Calculated properties

Crystal	Symmetry	Case	Theory	Remark	Result
Ag$_{4}$Zn$_{5}$Ga$_{2}$	P2/m	-	r2SCAN	-	46 component of the elastic stiffness tensor in Voigt notation 3.6 GPa
P63/mmc Re(0001) on I4/mmm Sr2TiO4(001), fit 2	-	-	r²SCAN+rVV10	this method failed a lab check: work of separation	interface separation energy 1.33 J m⁻²
Ta$_{2}$FeNiGe$_{2}$	P2$_{1}$/m	-	r2SCAN	-	density 12.08 g/cm³; energy relative to the most stable decomposition products 8 meV/atom; cohesive energy (E$_{coh}$) 5.86 eV atom⁻¹; electronic DOS g(E$_{F}$) 0.42 per eV per atom
NbNiPt	Pmmm	superlattice, 1/1 stacking	HSE06	-	calculated bandgap 0.00 eV